DFT results

ZrPdBi (F-43m, #216) was studied in r2SCAN+rVV10, where its density equals 9.92 g/cm³, its cohesive energy equals 4.81 eV/atom and its states at Fermi level equals 0.692 per eV per atom.
Within GGA-PBE, antiperovskite Mn3CuN (Pm-3m) is found to have a density of 7.15 g/cm³, an energy above competing phases of 27 meV/atom, a cohesive energy of 4.25 eV/atom and a states at Fermi level of 0.89 per eV per atom.
Nb2MoO3 (P4/mmm, #123) was studied in r²SCAN, where its density equals 7.45 g/cm³, its energy above competing phases equals 190 meV/atom, its cohesive energy equals 6.47 eV/atom and its states at Fermi level equals 0.33 per eV per atom.
Within r2SCAN+rVV10, Pt2GeSiTe2 (P21, #4) is found to have a density of 10.22 g/cm³, an energy above competing phases of 23 meV/atom and a cohesive energy of 4.88 eV/atom.
Zr4SnB2Te (P-6m2, #187) was studied in r²SCAN, where its density equals 6.76 g/cm³, its energy above competing phases equals 94 meV/atom, its cohesive energy equals 5.87 eV/atom and its states at Fermi level equals 0.39 per eV per atom.
Within r2SCAN+rVV10, CaPbTi2O6 (Pmc21, #26) is found to have a density of 6.21 g/cm³, an energy above competing phases of 18 meV/atom and a cohesive energy of 6.26 eV/atom.
Within r²SCAN, ReFeSi (Cmcm, #63) is found to have a density of 12.65 g/cm³, a cohesive energy of 5.79 eV/atom and a states at Fermi level of 0.56 per eV per atom.
Within GGA-PBE, Ba2ZnF6 (I4/mmm, #139) is found to have a density of 5.29 g/cm³, an energy above competing phases of 28 meV/atom and a cohesive energy of 4.65 eV/atom.